DFT results

Formula	Space group	Theory	Result
Mg₁₄CuZn	P-6m2, no. 187	r²SCAN	mean Bader charge (Cu) -3.23 e; mean Bader charge (Zn) -2.71 e
Mn₂F₇	C2/c, no. 15	r²SCAN+U+rVV10	mean Bader charge (Mn) 2.14 e; mean Bader charge (F) -0.61 e
inverse Heusler Mn₂NiGa	F-43m, no. 216	r²SCAN	mean Bader charge (Mn) 0.37 e; mean Bader charge (Ni) -0.56 e; mean Bader charge (Ga) -0.18 e
ScMgPt6	P4/mmm	r²SCAN	mean Bader charge (Sc) 1.71 e; mean Bader charge (Mg) 1.66 e; mean Bader charge (Pt) -0.56 e
Sc3NbCo4	I4/mmm	r²SCAN	mean Bader charge (Sc) 1.46 e; mean Bader charge (Nb) 0.80 e; mean Bader charge (Co) -1.29 e
Sr₂Cu₄GaGe₃	P-4m2, no. 115	r²SCAN	mean Bader charge (Sr) 1.37 e; mean Bader charge (Cu) -0.29 e; mean Bader charge (Ga) -0.02 e; mean Bader charge (Ge) -0.52 e
ZrNb₄	C2/m, no. 12	r²SCAN	mean Bader charge (Zr) 0.76 e; mean Bader charge (Nb) -0.19 e
CuPtSe4	C2/m	r²SCAN+rVV10	mean Bader charge (Cu) 0.49 e; mean Bader charge (Pt) 0.14 e; mean Bader charge (Se) -0.16 e
CrCo	Cm, no. 8	r²SCAN	mean Bader charge (Cr) 0.41 e; mean Bader charge (Co) -0.41 e
Cu₆Ga	R-3, no. 148	r²SCAN	mean Bader charge (Cu) -0.03 e; mean Bader charge (Ga) 0.17 e
SrLaCuGaO5	Cc	r²SCAN+U	mean Bader charge (Sr) 1.62 e; mean Bader charge (La) 2.15 e; mean Bader charge (Cu) 1.14 e; mean Bader charge (Ga) 1.85 e; mean Bader charge (O) -1.35 e
Cs₂Ag₂Se₃	C2/c, no. 15	r²SCAN+rVV10	mean Bader charge (Cs) 0.78 e; mean Bader charge (Ag) 0.19 e; mean Bader charge (Se) -0.65 e
Ca₃Ir₂Ga₂	Pbcm, no. 57	r²SCAN	mean Bader charge (Ca) 1.35 e; mean Bader charge (Ir) -1.73 e; mean Bader charge (Ga) -0.29 e
Rb₂GeBr₂Cl₄	I4/mmm, no. 139	r²SCAN+rVV10	mean Bader charge (Rb) 0.87 e; mean Bader charge (Ge) 1.79 e; mean Bader charge (Br) -0.53 e; mean Bader charge (Cl) -0.62 e
chromium(III) phosphide	P6₃/mmc, no. 194	r²SCAN	mean Bader charge (Cr) 1.08 e; mean Bader charge (P) -1.08 e
HfFeGe₂	Pbam, no. 55	r²SCAN	mean Bader charge (Hf) 1.49 e; mean Bader charge (Fe) 0.07 e; mean Bader charge (Ge) -0.78 e
Pd₇GeP₂	I4/mmm, no. 139	r²SCAN	mean Bader charge (Pd) -0.06 e; mean Bader charge (Ge) 0.40 e; mean Bader charge (P) 0.02 e
Ce₂PH₄	R-3m, no. 166	r²SCAN	mean Bader charge (Ce) 1.81 e; mean Bader charge (P) -1.34 e; mean Bader charge (H) -0.57 e
lanthanum magnesium borate	P2₁/c, no. 14	r²SCAN	mean Bader charge (La) 2.28 e; mean Bader charge (Mg) 1.78 e; mean Bader charge (B) 2.43 e; mean Bader charge (O) -1.62 e
Pd5AgTe	P4/mmm	r²SCAN	mean Bader charge (Pd) -0.11 e; mean Bader charge (Ag) 0.14 e; mean Bader charge (Te) 0.42 e
CsTl₃U₂Te₆	C2/m, no. 12	r²SCAN+rVV10	mean Bader charge (Cs) 0.74 e; mean Bader charge (Tl) 0.47 e; mean Bader charge (U) 1.75 e; mean Bader charge (Te) -0.94 e
C₁₃H₁₅CuN₃O₅	Pc, no. 7	r²SCAN+rVV10	mean Bader charge (N) -1.31 e; mean Bader charge (H) 0.16 e; mean Bader charge (Cu) 1.19 e; mean Bader charge (C) 0.51 e; mean Bader charge (O) -1.26 e
Ni₃InSn₅	C2/m, no. 12	r²SCAN	mean Bader charge (Ni) -0.63 e; mean Bader charge (In) 0.40 e; mean Bader charge (Sn) 0.30 e
ScRhGa₂	Cmcm, no. 63	r²SCAN	mean Bader charge (Sc) 1.61 e; mean Bader charge (Rh) -1.35 e; mean Bader charge (Ga) -0.13 e